First-principles data

MACE-MPA-0 (machine-learned potential) predicts that Cs6AuCuO2 (P-6m2) has a volume of the unit cell (10 atoms) of 394.4 Å³.
GGA-PBE predicts that NiAgIn<sub>3</sub> (P3m1) has a volume of the unit cell (Z = 1) of 103.7 Å³.
PW91 gives InGaAlSb3 (Imm2) a volume of the conventional unit cell (Z = 2) of 390.1 Å³.
rev-vdW-DF2 gives NbPt<sub>2</sub>S<sub>3</sub>Se<sub>3</sub> (Cm) a unit cell volume of 359.6 Å³ and a number of formula units Z of 2.
r2SCAN+rVV10 predicts that LiVF<sub>6</sub> (R-3) has a cell volume (hexagonal axes, 24 atoms) of 270.7 Å³.
r2SCAN+U predicts that trirutile LiCoFeF<sub>6</sub> has a conventional cell volume (Z = 2) of 198.9 Å³.
r²SCAN predicts that RbLiCoH<sub>5</sub> (Pmmm) has a unit cell volume of 91.20 Å³ and a number of atoms in the cell of 8.
HSE gives In3GaO6 (R3) a unit-cell volume (hexagonal axes, 30 atoms) of 355.2 Å³.
r²SCAN gives CaLa<sub>2</sub>ZrO<sub>6</sub> (R3) a unit cell volume (hexagonal axes, 30 atoms) of 449.8 Å³.
GGA-PBE predicts that NaLiCl<sub>2</sub> (P4/mmm) has a conventional cell volume of 81.77 Å³, a number of atoms in the cell of 4 and a volume per atom of 20.44 Å³.
PET-OMat-S (machine-learned potential) predicts that ferroelectric orthorhombic zirconia has a unit-cell volume of 139.2 Å³ and a number of atoms in the cell of 12.
BEEF-vdW gives ScGaSe₂Te (Imm2) a unit cell volume of 271.7 Å³ and a number of atoms in the cell of 10.